Calculated properties

1. Bi3LaTe6 (space group R3m): HSE volume of the unit cell (hexagonal axes) 1114 Å³, number of atoms in the cell 30
2. Bi3CsHf11 (space group P-3m1): r2SCAN+rVV10 volume of the unit cell (30 atoms) 793.8 Å³